With SevenNet-l3i5 (machine-learned potential), we obtain for Ti3Zn2NiInAl2 in Amm2 a Voigt–Reuss–Hill shear modulus of 31.94 GPa, an E_VRH of 87.95 GPa, a Voigt-Reuss-Hill Poisson ratio ν_VRH of 0.377, a polycrystalline P-wave velocity of 5.249 km/s, a polycrystalline shear wave velocity of 2.335 km/s and an elastic Debye temperature θ_D of 312.6 K.

With DFT (r2SCAN), we obtain for CrO2 in Pnma a visible light transmission (VLT) at 10 nm film thickness of 84 %, a LSPR quality factor −ε′/ε″ (λ = 633 nm) of 0.00, a reflectance R at λ = 633 nm of 11 %, a polarization contrast in reflectance at 633 nm of 6 points and an a* − b* of 17.

With r²SCAN+rVV10, we obtain for RuSi(100) [P2_13] covered by ScAlO3(100) [Pnma] a work per unit area to separate the interface into two free surfaces of 1.27 J m⁻², a minimum interfacial distance of 1.75 angstrom and an interface dipole Δ of -0.700 eV.

Calculations on ThRh2Cd in P4/mmm with DFT (r2SCAN) yield a PDOS(E_F) of thorium 6d orbitals per eV per atom of Th of 0.31, a PDOS(E_F) of thorium 5f orbitals per eV per atom of Th of 0.076, a PDOS(E_F) of rhodium 4d orbitals per eV per atom of Rh of 0.11 and a PDOS(E_F) of cadmium 4d orbitals per eV per atom of Cd of 0.011.

Calculations on the (211) surface of HgZnSn2Sb4 in I-4 with r²SCAN+rVV10 yield a surface energy of 0.57 J m⁻².

With DFT (r2SCAN), we obtain for RuPt7 in Fm-3m a L* value of 91, a CIE 1976 a* coordinate of 0.00, a colour coordinate b* of 2 and a C* (CIELAB color) of 2.

With DFT (r2SCAN), we obtain for Co20Si3B6 in Fm-3m a mass per unit volume of 8.01 g/cm^3, a decomposition energy (negative if stable) of 41 meV per atom, a cohesive energy per atom of 5.20 eV per atom and an electronic density of states at the Fermi level N(E_F) of 0.63 per eV per atom.

With r²SCAN and r²SCAN+rVV10, we obtain for Mo3Se2S4 in P-6m2 a refractive index for light polarized perpendicular to the c axis of 3.846 and a refractive index n_c (E ∥ c) of 2.309.

Calculations on hole transport in HP3-SiS2 with r²SCAN + SOC yield a peak relaxation-time-normalized power factor at 300 K of 17 ×10¹⁰ W/(m K² s), a peak relaxation-time-normalized power factor at 600 K of 40 ×10¹⁰ W/(m K² s) and a peak relaxation-time-normalized power factor at 900 K of 51 ×10¹⁰ W/(m K² s).

Calculations on Zr3VPd12 in P4/mmm with DFT (r2SCAN) yield a rigidity modulus of 87.8 GPa, an elastic modulus of 227 GPa, a lateral contraction ratio ν of 0.29, a mass per unit volume of 10.6 g/cm^3, a bulk modulus of elasticity of 183 GPa and a universal anisotropic index of 0.28.

Calculations on P in place of Si at the interface of C54-TiSi2(311) on Si(111) (0.43×10¹⁴ per cm²) with DFT (r2SCAN) (remark: the contact is strongly strained; the reference site may not be converged; an idealized interface; this method failed its lab check) yield an interfacial segregation energy (Si bulk reference) of -0.88 eV and a segregation energy from bulk C54-TiSi2 of -0.24 eV.

With DFT (r2SCAN), we obtain for Mg5In in Cmmm a V_zz at the In nucleus of 2.21 ×10²¹ V/m², an In quadrupolar asymmetry parameter η_Q of 0.46, an In quadrupolar coupling magnitude of 41.2 MHz and a highest NQR transition frequency for In of 6.75 MHz.